Calculated properties

Within hybrid DFT (HSE06), Y5P4 [I4/m] is found to have a ρ_calc of 4.26 g/cm³.
Ga2Te3 [Cm] was studied in r2SCAN+rVV10, where its minimum Ga–Te interatomic distance equals 2.58 angstrom.
Within r2SCAN+rVV10, chromium thiophosphate (CrPS4) [C2/m] (calculated at 600 K) is found to have a median free path ℓ of the phonons that carry heat of 37 nm, a κ-weighted median phonon speed of 3.0 km/s and a median τ of heat-carrying phonons of 12 ps.
Within r2SCAN+rVV10, C6H6CdCl2N4 [P21/c] is found to have a number of electrons in occupied 4d states per Cd atom of 10, a cadmium 4d band centre (filled states only, valence band top at zero) of -7.04 eV, a number of electrons in occupied 2p states per C atom of 2.6, a carbon 2p band centre (filled states only, valence band top at zero) of -5.51 eV, a number of electrons in occupied 2p states per N atom of 3.7 and a nitrogen 2p band centre (filled states only, valence band top at zero) of -5.57 eV.